DFT results

| formula | symmetry | functional | remark | result |
|---|---|---|---|---|
| Cs$_{2}$SrPbF$_{6}$ | Fm$\bar{3}$m | r2SCAN | - | volume of the unit cell 884.8 Å³; number of atoms in the cell 40; volume per atom 22.12 Å³ |
| Sr6CdHf(BO3)6 | R-3 | r2SCAN | - | unit cell volume (hexagonal axes, 96 atoms) 1207 Å³; volume per atom 12.57 Å³ |
| Ta2WC3 | Immm | MACE-MPA-0 (machine-learned potential) | - | conventional cell volume (12 atoms) 131.8 Å³ |
| LaTeO | I4/mmm | PBEsol | - | volume of the conventional unit cell (12 atoms) 295.6 Å³; volume per atom 24.63 Å³ |
| InGa$_{2}$Al$_{3}$N$_{6}$ | P3m1 | PBEsol | - | cell volume 138.7 Å³; number of formula units Z 1 |
| RbAu5 | P6/mmm | r2SCAN | - | unit cell volume 131.9 Å³; number of atoms in the cell 6 |
| TaNi$_{2}$Pt$_{8}$ | C2/m | r2SCAN | - | unit cell volume 324.5 Å³; number of formula units Z 2 |
| Pb2Sn2TeS2Se | Cm | HSE06 | - | volume of the unit cell (16 atoms) 455.2 Å³ |
| CdHg2ZnTe3S | Cm | HSE06 | - | volume of the unit cell 498.7 Å³; number of formula units Z 2 |
| Er$_{2}$MgGe$_{2}$ | P4/mbm | r2SCAN | - | volume of the conventional unit cell 216.0 Å³; number of atoms in the cell 10 |
| SiGe | Fmmm | Tersoff (force field) | doubtful: it relaxed to a cell whose proportions differ from the given one's by over 8% | cell volume 360.9 Å³; number of atoms in the cell 16 |
| Ca$_{3}$W$_{2}$N$_{6}$ | I4/mmm | HSE06 | - | volume of the unit cell 296.0 Å³; number of atoms in the cell 22; volume per atom 13.45 Å³ |
| Zn(HSeO$_{3}$)$_{2}$·2H$_{2}$O | P2$_{1}$/c | r2SCAN+rVV10 | - | volume of the unit cell 345.8 Å³; number of atoms in the cell 34 |
| HfTiNbN3 | C2 | r2SCAN | - | unit cell volume 128.0 Å³; number of formula units Z 2 |
| 4Hc-tantalum(IV) selenide | - | vdW-DF3-opt2 | - | volume of the unit cell 260.3 Å³; number of atoms in the cell 12; volume per atom 21.69 Å³ |
| Na$_{2}$GeICl$_{3}$ | Imm2 | r2SCAN+rVV10 | - | volume of the conventional unit cell 379.4 Å³; number of formula units Z 2; volume per atom 27.10 Å³ |
| Au$_{2}$SnSb | R$\bar{3}$m | HSE06 | - | unit cell volume (hexagonal axes) 276.7 Å³; number of formula units Z 3 |
| K$_{8}$BeZr$_{6}$Cl$_{20}$ | Fm$\bar{3}$m | r2SCAN+rVV10 | - | unit-cell volume 3653 Å³; number of atoms in the cell 140 |
| Ag2CuPO4 | P1 | r2SCAN | - | cell volume V (8 atoms) 101.7 Å³; volume per atom 12.71 Å³ |
| LaYGaSi | F$\bar{4}$3m | HSE06 | - | unit cell volume 386.5 Å³; number of atoms in the cell 16 |
| CaSn$_{2}$O$_{5}$ | Cmcm | rigid-ion Morse (force field) | - | cell volume 455.3 Å³; number of atoms in the cell 32 |
| Rb$_{2}$O$_{8}$IBr | I$\bar{4}$m2 | r2SCAN | - | conventional cell volume 457.8 Å³; number of formula units Z 2 |
| KLiTa2O6 | R3 | PBE | - | volume of the conventional unit cell (hexagonal axes) 382.4 Å³; number of atoms in the cell 30; volume per atom 12.75 Å³ |
| AgScSe2 | Fd-3m | r2SCAN | - | volume of the unit cell (Z = 16) 1406 Å³ |
| ScHfSi2 | Amm2 | r2SCAN | - | cell volume V (8 atoms) 139.2 Å³; volume per atom 17.40 Å³ |
| InSb$_{3}$S$_{6}$ | P2$_{1}$/m | r2SCAN+rVV10 | - | volume of the conventional unit cell (Z = 2) 553.4 Å³ |
| α-rubidium azide | I4/mcm | r2SCAN | - | volume of the unit cell (Z = 4) 298.1 Å³; volume per atom 18.63 Å³ |
| NbW$_{3}$Mo$_{2}$ | Amm2 | r2SCAN | - | unit cell volume 193.8 Å³; number of atoms in the cell 12 |
| Mg4ZnCdSe6 | C2 | MACE-MPA-0 (machine-learned potential) | - | unit cell volume (24 atoms) 507.1 Å³ |
| In$_{2}$O$_{2}$(CN$_{2}$) | P$\bar{3}$m1 | r2SCAN | - | volume of the conventional unit cell 87.36 Å³; number of formula units Z 1 |
| hexagonal gallium(III) nitride | - | SCAN | - | conventional cell volume (4 atoms) 45.52 Å³; volume per atom 11.38 Å³ |
| Tl2PdI4Cl2 | Pc | r2SCAN+rVV10 | - | conventional cell volume (Z = 2) 587.2 Å³ |